HSE06+SOC predicts that electrons in Ca3Si3O8(OH)2 (space group P-1) has a largest ratio of power factor to scattering time at room temperature of 2.9 ×10¹⁰ W/(m K² s), a largest ratio of power factor to scattering time at 600 K of 7.9 ×10¹⁰ W/(m K² s) and a largest ratio of power factor to scattering time at 900 K of 14 ×10¹⁰ W/(m K² s). HSE06+SOC gives electrons in BaSr3Sn2 (space group Pmc21) a largest ratio of power factor to scattering time at room temperature of 5.2 ×10¹⁰ W/(m K² s), a largest ratio of power factor to scattering time at 600 K of 16 ×10¹⁰ W/(m K² s) and a largest ratio of power factor to scattering time at 900 K of 27 ×10¹⁰ W/(m K² s). r2SCAN+SOC gives free carriers (electrons) in normal spinel Li$_2$ZnCl$_4$ a maximum PF/τ at room temperature with a Seebeck coefficient of at least 100 μV/K in magnitude of 3.0 ×10¹⁰ W/(m K² s) and a maximum PF/τ at 600 K with a Seebeck coefficient of at least 100 μV/K in magnitude of 13 ×10¹⁰ W/(m K² s). r2SCAN+SOC predicts that free carriers (electrons) in tetragonal Sr$_2$ScO$_3$F (space group P4/nmm) has a maximum PF/τ at 900 K with a Seebeck coefficient of at least 100 μV/K in magnitude of 12 ×10¹⁰ W/(m K² s).